Simulation summary

r2SCAN meta-GGA predicts that TaWMo2 [P4/mmm] has a n(Ta 5d) per atom summed over filled states of 3.9, a centroid of the occupied Ta 5d PDOS (EF = 0) of -2.37 eV, a n(W 5d) per atom summed over filled states of 4.8, a centroid of the occupied W 5d PDOS (EF = 0) of -2.76 eV, a n(Mo 4d) per atom summed over filled states of 5.3 and a centroid of the occupied Mo 4d PDOS (EF = 0) of -2.50 eV.
r2SCAN meta-GGA gives Y6ScIn5 [Immm] a n(Y 4d) per atom summed over filled states of 2.1, a centroid of the occupied Y 4d PDOS (EF = 0) of -1.70 eV, a n(Sc 3d) per atom summed over filled states of 1.8, a centroid of the occupied Sc 3d PDOS (EF = 0) of -0.74 eV, a n(In 5s) per atom summed over filled states of 1.2 and a centroid of the occupied In 5s PDOS (EF = 0) of -5.78 eV.
r2SCAN meta-GGA predicts that CaYAgSe2S [Cmcm] has a n(Ag 4d) per atom summed over filled states of 9.7, a barycentre of the filled part of the Ag 4d band referenced to the valence band edge Ev of -4.14 eV, a n(Y 4d) per atom summed over filled states of 1.9, a n(Se 4p) per atom summed over filled states of 4.9, a barycentre of the filled part of the Se 4p band referenced to the valence band edge Ev of -2.21 eV and a n(S 3p) per atom summed over filled states of 5.0.
r2SCAN meta-GGA gives ScTi3Sn2N2 [P3m1] a n(Sn 5p) per atom summed over filled states of 2.9, a centroid of the occupied Sn 5p PDOS (EF = 0) of -3.62 eV, a n(N 2p) per atom summed over filled states of 4.2 and a centroid of the occupied N 2p PDOS (EF = 0) of -5.35 eV.
r2SCAN meta-GGA predicts that Fe4Co3 [R-3m] has a n(Fe 3d) per atom summed over filled states of 6.7, a centroid of the occupied Fe 3d PDOS (EF = 0) of -3.10 eV, a n(Co 3d) per atom summed over filled states of 7.8 and a centroid of the occupied Co 3d PDOS (EF = 0) of -2.91 eV.
r²SCAN+rVV10 gives La3CBr5 [P-1] a n(La 5d) per atom summed over filled states of 1.8, a barycentre of the filled part of the La 5d band referenced to the valence band edge Ev of -3.80 eV, a n(La 4f) per atom summed over filled states of 0.2, a barycentre of the filled part of the La 4f band referenced to the valence band edge Ev of -3.55 eV, a n(C 2p) per atom summed over filled states of 3.0 and a barycentre of the filled part of the C 2p band referenced to the valence band edge Ev of -3.93 eV.
r2SCAN meta-GGA predicts that Ba2Zn5Al3 [P-4m2] has a n(Ba 5p) per atom summed over filled states of 6.0, a centroid of the occupied Ba 5p PDOS (EF = 0) of -13.38 eV, a n(Zn 3d) per atom summed over filled states of 10, a centroid of the occupied Zn 3d PDOS (EF = 0) of -7.32 eV, a n(Al 3p) per atom summed over filled states of 2.8 and a centroid of the occupied Al 3p PDOS (EF = 0) of -2.44 eV.
r²SCAN+rVV10 gives C12H18Au2CuN6 [P21] a n(N 2p) per atom summed over filled states of 3.7, a barycentre of the filled part of the N 2p band referenced to the valence band edge Ev of -4.19 eV, a n(H 1s) per atom summed over filled states of 0.7 and a barycentre of the filled part of the H 1s band referenced to the valence band edge Ev of -5.17 eV.
r²SCAN+rVV10 gives Cs3LaPu2Se6 [C2/m] a n(Cs 5p) per atom summed over filled states of 6.0, a barycentre of the filled part of the Cs 5p band referenced to the valence band edge Ev of -9.01 eV, a n(La 5d) per atom summed over filled states of 1.7, a n(La 4f) per atom summed over filled states of 0.2, a barycentre of the filled part of the La 4f band referenced to the valence band edge Ev of -1.66 eV and a n(Pu 6d) per atom summed over filled states of 2.0.
r2SCAN meta-GGA gives PbUO4 [C2/c] a n(U 5f) per atom summed over filled states of 2.5, a barycentre of the filled part of the U 5f band referenced to the valence band edge Ev of -1.80 eV, a n(O 2p) per atom summed over filled states of 4.6 and a barycentre of the filled part of the O 2p band referenced to the valence band edge Ev of -2.09 eV.
r²SCAN+rVV10 predicts that C4H2CsN3O4 [P21/c] has a n(Cs 5p) per atom summed over filled states of 6.0, a barycentre of the filled part of the Cs 5p band referenced to the valence band edge Ev of -5.50 eV, a n(C 2p) per atom summed over filled states of 2.3, a barycentre of the filled part of the C 2p band referenced to the valence band edge Ev of -5.65 eV, a n(O 2p) per atom summed over filled states of 4.7 and a barycentre of the filled part of the O 2p band referenced to the valence band edge Ev of -2.84 eV.
r2SCAN meta-GGA gives Pd8ZnIn2 [C2/m] a n(Pd 4d) per atom summed over filled states of 9.4, a centroid of the occupied Pd 4d PDOS (EF = 0) of -2.64 eV, a n(Zn 3d) per atom summed over filled states of 10, a centroid of the occupied Zn 3d PDOS (EF = 0) of -7.03 eV, a n(In 5s) per atom summed over filled states of 1.1 and a centroid of the occupied In 5s PDOS (EF = 0) of -6.43 eV.
r2SCAN meta-GGA predicts that VNiSi [Pnma] has a n(V 3d) per atom summed over filled states of 4.0, a centroid of the occupied V 3d PDOS (EF = 0) of -1.93 eV, a n(Ni 3d) per atom summed over filled states of 8.9, a centroid of the occupied Ni 3d PDOS (EF = 0) of -2.83 eV, a n(Si 3p) per atom summed over filled states of 3.2 and a centroid of the occupied Si 3p PDOS (EF = 0) of -4.14 eV.
r2SCAN meta-GGA predicts that Rh2VSi [Cmcm] has a n(Rh 4d) per atom summed over filled states of 8.3, a centroid of the occupied Rh 4d PDOS (EF = 0) of -3.32 eV, a n(V 3d) per atom summed over filled states of 3.7, a centroid of the occupied V 3d PDOS (EF = 0) of -2.09 eV, a n(Si 3p) per atom summed over filled states of 2.8 and a centroid of the occupied Si 3p PDOS (EF = 0) of -4.69 eV.
r2SCAN meta-GGA gives NbNiPt2 [Pmmn] a n(Nb 4d) per atom summed over filled states of 4.2, a centroid of the occupied Nb 4d PDOS (EF = 0) of -3.43 eV, a n(Ni 3d) per atom summed over filled states of 8.9, a centroid of the occupied Ni 3d PDOS (EF = 0) of -1.66 eV, a n(Pt 5d) per atom summed over filled states of 8.9 and a centroid of the occupied Pt 5d PDOS (EF = 0) of -4.13 eV.
r2SCAN meta-GGA gives Ca3Zn7Ga4 [C2/m] a n(Zn 3d) per atom summed over filled states of 10, a centroid of the occupied Zn 3d PDOS (EF = 0) of -7.53 eV, a n(Ga 4s) per atom summed over filled states of 1.6, a centroid of the occupied Ga 4s PDOS (EF = 0) of -6.36 eV, a n(Ga 4p) per atom summed over filled states of 3.4 and a centroid of the occupied Ga 4p PDOS (EF = 0) of -2.48 eV.
r2SCAN meta-GGA gives La2Ni2Zn [C2/c] a n(La 5d) per atom summed over filled states of 2.6, a centroid of the occupied La 5d PDOS (EF = 0) of -2.07 eV, a n(La 4f) per atom summed over filled states of 0.2, a centroid of the occupied La 4f PDOS (EF = 0) of -1.53 eV, a n(Ni 3d) per atom summed over filled states of 8.9 and a centroid of the occupied Ni 3d PDOS (EF = 0) of -1.85 eV.
r2SCAN meta-GGA gives Ta4CuGe [I422] a n(Ta 5d) per atom summed over filled states of 4.1, a centroid of the occupied Ta 5d PDOS (EF = 0) of -2.25 eV, a n(Cu 3d) per atom summed over filled states of 9.5, a centroid of the occupied Cu 3d PDOS (EF = 0) of -4.07 eV, a n(Ge 4s) per atom summed over filled states of 1.3 and a centroid of the occupied Ge 4s PDOS (EF = 0) of -10.13 eV.
r²SCAN+rVV10 gives C12H8Cl2N2O5 [Cc] a n(C 2p) per atom summed over filled states of 2.3, a barycentre of the filled part of the C 2p band referenced to the valence band edge Ev of -5.83 eV, a n(H 1s) per atom summed over filled states of 0.5, a barycentre of the filled part of the H 1s band referenced to the valence band edge Ev of -7.35 eV, a n(O 2p) per atom summed over filled states of 4.6 and a barycentre of the filled part of the O 2p band referenced to the valence band edge Ev of -4.01 eV.
r2SCAN meta-GGA gives Sc3CuAu2In3 [P-62m] a n(Sc 3d) per atom summed over filled states of 1.9, a centroid of the occupied Sc 3d PDOS (EF = 0) of -2.18 eV, a n(Cu 3d) per atom summed over filled states of 9.7, a centroid of the occupied Cu 3d PDOS (EF = 0) of -3.69 eV, a n(Au 5d) per atom summed over filled states of 9.5 and a centroid of the occupied Au 5d PDOS (EF = 0) of -5.42 eV.
r2SCAN meta-GGA gives RhPt2Ga8 [C2/m] a n(Ga 4p) per atom summed over filled states of 2.0 and a centroid of the occupied Ga 4p PDOS (EF = 0) of -4.21 eV.
r²SCAN+rVV10 gives Na4LaNp3Se8 [R-3m] a n(La 5d) per atom summed over filled states of 1.8, a n(La 4f) per atom summed over filled states of 0.2, a barycentre of the filled part of the La 4f band referenced to the valence band edge Ev of -2.17 eV, a n(Np 6d) per atom summed over filled states of 1.9, a n(Np 5f) per atom summed over filled states of 4.2 and a barycentre of the filled part of the Np 5f band referenced to the valence band edge Ev of -0.68 eV.
r²SCAN+rVV10 gives K2AgCdBr5 [Cmc21] a n(K 3p) per atom summed over filled states of 6.0, a barycentre of the filled part of the K 3p band referenced to the valence band edge Ev of -12.21 eV, a n(Ag 4d) per atom summed over filled states of 9.9, a barycentre of the filled part of the Ag 4d band referenced to the valence band edge Ev of -1.96 eV, a n(Cd 4d) per atom summed over filled states of 10 and a barycentre of the filled part of the Cd 4d band referenced to the valence band edge Ev of -7.70 eV.
r2SCAN meta-GGA predicts that CaYPt [P-62m] has a n(Y 4d) per atom summed over filled states of 2.2, a centroid of the occupied Y 4d PDOS (EF = 0) of -2.06 eV, a n(Pt 5d) per atom summed over filled states of 9.2 and a centroid of the occupied Pt 5d PDOS (EF = 0) of -3.36 eV.